DFT results

compound & space group & theory & calculated Eg [eV] \\
\hline
CrInAc2S6 & No. 14 & DFT (r2SCAN) & 1.12 \\